Simulation summary

| Crystal | Space group | Functional | Remark | Result |
|---|---|---|---|---|
| Hf2Ni2Hg | Cmmm | r²SCAN | - | cell volume 168.5 Å³; number of atoms in the cell 10 |
| K3Cu8Te2S4 | C2/m | r²SCAN | - | cell volume 673.5 Å³; number of atoms in the cell 34 |
| Ba1 Mn1 Sb1 | P4/nmm, #129 | SevenNet-0 (machine-learned potential) | not the ground state | cell volume 183.2 Å³; number of atoms in the cell 6; volume per atom 30.54 Å³ |
| Au1 Ni4 | C2/m, #12 | GGA-PBEsol | doubtful: it relaxed to a cell whose proportions differ from the given one's by over 8% | cell volume (10 atoms) 120.3 Å³ |
| Pb2 S1 Se3 Zn2 | R3m, #160 | SG4 | - | cell volume (hexagonal axes) 661.6 Å³; number of formula units Z 3 |
| SrSn2Se4 | Fdd2 | RPBE | it relaxed far from the starting structure | cell volume 7836 Å³; number of formula units Z 32; volume per atom 34.98 Å³ |
| Np1 O5 Se1 | P2₁/m, #11 | r²SCAN+D3(BJ) | - | cell volume 207.1 Å³; number of formula units Z 2; volume per atom 14.79 Å³ |
| Al1 Ga1 Nd1 O6 Tb1 | P2₁, #4 | HSE06 | - | cell volume 217.4 Å³; number of atoms in the cell 20; volume per atom 10.87 Å³ |
| Rh2AgB | P-3m1 | r²SCAN | - | cell volume (4 atoms) 52.92 Å³ |
| As1 Lu1 O3 | R3m, #160 | r²SCAN | - | cell volume (hexagonal axes) 246.9 Å³; number of formula units Z 3 |
| C5 F1 Ta2 Ti4 | C2/m, #12 | r²SCAN | - | cell volume 260.4 Å³; number of formula units Z 2; volume per atom 10.85 Å³ |
| ordered Hf₀.₇₅Ti₀.₂₅N | R3̄m, #166 | LDA | - | cell volume (hexagonal axes, 24 atoms) 256.2 Å³; volume per atom 10.67 Å³ |
| Co1 Ir1 Mn1 Sn1 | Pmmm, #47 | r²SCAN | doubtful: it relaxed to a cell whose proportions differ from the given one's by over 8% | cell volume (4 atoms) 58.82 Å³; volume per atom 14.71 Å³ |
| Cs1 Cu1 O3 Te1 | C2/m, #12 | r²SCAN | - | cell volume 518.6 Å³; number of formula units Z 4; volume per atom 21.61 Å³ |
| TiSnSe4 | Imma | GGA-PBEsol | - | cell volume (Z = 4) 580.5 Å³ |
| BiCuSe2 | R-3m | r²SCAN | - | cell volume (hexagonal axes) 269.0 Å³; number of formula units Z 3; volume per atom 22.42 Å³ |
| Sb2 Sc3 Se1 | Immm, #71 | r²SCAN | - | cell volume 285.4 Å³; number of atoms in the cell 12 |
| Co4 Fe3 Ni2 Si3 | P3̄m1, #164 | MACE-MPA-0 (machine-learned potential) | - | cell volume (Z = 1) 134.0 Å³; volume per atom 11.16 Å³ |
| F1 Nb1 Sb1 | R3m, #160 | PET-MAD-S 1.6 (machine-learned potential) | - | cell volume (hexagonal axes, Z = 3) 178.0 Å³; volume per atom 19.78 Å³ |
| Ga1 S2 Sc1 Se1 Te1 Zn1 | P1, #1 | r²SCAN | - | cell volume (Z = 1) 184.1 Å³; volume per atom 26.30 Å³ |
| In1 La2 Pd4 Pt2 | C2/m, #12 | GGA-PBEsol | - | cell volume 349.6 Å³; number of formula units Z 2 |
| In7GaNSb7 | Cm | GGA-PBEsol | - | cell volume 979.6 Å³; number of formula units Z 2 |
| Cu2 Ga1 Sr1 | R3̄m, #166 | GGA-PBEsol | - | cell volume (hexagonal axes) 245.9 Å³; number of atoms in the cell 12 |
| Ge1 Lu1 S1 | P4/nmm, #129 | rMS-RPBEl | - | cell volume (Z = 2) 118.9 Å³ |